{"compound": "CsCl", "space_group": "P-6m2", "method": "r2SCAN+rVV10", "ρ [g/cm3]": 3.37, "E_hull (compound itself excluded from the hull) [meV per atom]": 43, "atomization energy per atom [eV/atom]": 3.34, "experimental value": "CsCl (CsCl type, Pm-3m): density 3.988 g/cm³; CsCl (Pm-3m): cohesive energy 3.27 eV per atom"}
{"compound": "As1 Ru1 Te1", "space_group": "P21/c", "method": "DFT-r2SCAN", "ρ [g/cm3]": 8.43, "atomization energy per atom [eV/atom]": 4.29, "experimental value": "density 8.58 g/cm³ (arsenopyrite type, 298 K, X-ray density)"}
{"compound": "Pb3O4", "space_group": "Pbam", "method": "DFT-r2SCAN", "ρ [g/cm3]": 9.55, "E_hull (compound itself excluded from the hull) [meV per atom]": 35, "atomization energy per atom [eV/atom]": 3.96, "experimental value": "Pb3O4 (P42/mbc): density 9 g/cm³; Pb3O4 (tetragonal, P42/mbc): cohesive energy 3.3927 eV per atom (0 K)"}
{"compound": "Al4 Mo1 Ti4", "space_group": "P4/mmm", "method": "DFT-r2SCAN", "ρ [g/cm3]": 4.60, "atomization energy per atom [eV/atom]": 4.69, "density of states at the Fermi level [per eV per atom]": 0.58}
{"compound": "Sb2 Se1 Te2", "space_group": "R-3m", "method": "r2SCAN+rVV10", "ρ [g/cm3]": 6.22, "E_hull (compound itself excluded from the hull) [meV per atom]": 34, "atomization energy per atom [eV/atom]": 2.82, "density of states at the Fermi level [per eV per atom]": 0.01}
{"compound": "Ba2 Co1 O6 Pt1", "space_group": "Amm2", "method": "r2SCAN+U", "ρ [g/cm3]": 7.49, "E_hull (compound itself excluded from the hull) [meV per atom]": 72, "density of states at the Fermi level [per eV per atom]": 0.48}
{"compound": "B1 Na3 O3", "space_group": "P-1", "method": "DFT-r2SCAN", "ρ [g/cm3]": 2.59, "atomization energy per atom [eV/atom]": 4.69}
{"compound": "P2 Rh2 Sr1", "space_group": "I4/mmm", "method": "DFT-r2SCAN", "ρ [g/cm3]": 6.38, "E_hull (compound itself excluded from the hull) [meV per atom]": 50, "density of states at the Fermi level [per eV per atom]": 0.60}
{"compound": "(C4H4N2)(I2)", "space_group": "P-1", "method": "r2SCAN+D4", "ρ [g/cm3]": 2.72}
{"compound": "C2 Rh1 Sr2", "space_group": "P-3m1", "method": "DFT-r2SCAN", "ρ [g/cm3]": 4.79, "atomization energy per atom [eV/atom]": 5.14, "density of states at the Fermi level [per eV per atom]": 0.55}
{"compound": "F1 I1 Pt1", "space_group": "Pc", "method": "r2SCAN+rVV10", "ρ [g/cm3]": 9.03, "E_hull (compound itself excluded from the hull) [meV per atom]": 152, "atomization energy per atom [eV/atom]": 3.43}
{"compound": "Cr5 O16 V3", "space_group": "C2", "method": "r2SCAN+U", "ρ [g/cm3]": 4.76, "E_hull (compound itself excluded from the hull) [meV per atom]": 38, "density of states at the Fermi level [per eV per atom]": 0.13}
{"compound": "Na2FePtO4(OH)", "space_group": "C2/m", "method": "r2SCAN+U", "ρ [g/cm3]": 5.82, "E_hull (compound itself excluded from the hull) [meV per atom]": 25}
{"compound": "BaTc2Bi2", "space_group": "I4/mmm", "method": "r2SCAN+rVV10", "ρ [g/cm3]": 9.39, "E_hull (compound itself excluded from the hull) [meV per atom]": 500, "atomization energy per atom [eV/atom]": 4.11, "density of states at the Fermi level [per eV per atom]": 0.58}
{"compound": "Fe1 Ge2 Y1", "space_group": "P21/m", "method": "DFT-r2SCAN", "ρ [g/cm3]": 6.59, "E_hull (compound itself excluded from the hull) [meV per atom]": 81, "atomization energy per atom [eV/atom]": 4.61, "density of states at the Fermi level [per eV per atom]": 0.49}
{"compound": "Ge1 Sb7 Zr4", "space_group": "Pm", "method": "DFT-r2SCAN", "ρ [g/cm3]": 7.59, "E_hull (compound itself excluded from the hull) [meV per atom]": -2, "atomization energy per atom [eV/atom]": 4.35, "density of states at the Fermi level [per eV per atom]": 0.26}
{"compound": "cubic BiF3", "method": "DFT-r2SCAN", "ρ [g/cm3]": 9.49, "E_hull (compound itself excluded from the hull) [meV per atom]": 222, "atomization energy per atom [eV/atom]": 3.59, "experimental value": "density 8.3 g/cm³ (cubic, 298 K); BiF3 (phase not stated): cohesive energy 3.47 eV per atom (heats of formation)"}
{"compound": "Rb2Zr5Se6S2", "space_group": "P-3m1", "method": "DFT-r2SCAN", "ρ [g/cm3]": 5.32, "E_hull (compound itself excluded from the hull) [meV per atom]": 118, "atomization energy per atom [eV/atom]": 4.97, "density of states at the Fermi level [per eV per atom]": 0.48}
{"compound": "Be3 Li1 Sc2 Si3", "space_group": "P63/mcm", "method": "DFT-r2SCAN", "ρ [g/cm3]": 2.64, "atomization energy per atom [eV/atom]": 4.27, "density of states at the Fermi level [per eV per atom]": 0.40}
{"compound": "Ca1 F6 Th1", "space_group": "Cmmm", "method": "DFT-r2SCAN", "ρ [g/cm3]": 6.32, "E_hull (compound itself excluded from the hull) [meV per atom]": 5, "atomization energy per atom [eV/atom]": 6.04}
{"compound": "milotaite (PdSbSe)", "method": "r2SCAN+rVV10", "ρ [g/cm3]": 7.94, "E_hull (compound itself excluded from the hull) [meV per atom]": -81, "atomization energy per atom [eV/atom]": 3.77, "density of states at the Fermi level [per eV per atom]": 0.41, "experimental value": "density 8.09 g/cm³ (milotaite, calculated from X-ray cell)"}
{"compound": "alpha-Sr2CrO4", "method": "r2SCAN+U", "ρ [g/cm3]": 5.29}
{"compound": "Al1 Co1 Mn1 Pt1", "space_group": "F-43m", "method": "DFT-r2SCAN", "ρ [g/cm3]": 10.54, "atomization energy per atom [eV/atom]": 5.02, "density of states at the Fermi level [per eV per atom]": 0.211}
{"compound": "Ba1 Li2 Te2", "space_group": "I4/mmm", "method": "DFT-PBE", "ρ [g/cm3]": 4.69, "E_hull (compound itself excluded from the hull) [meV per atom]": 36, "atomization energy per atom [eV/atom]": 3.31}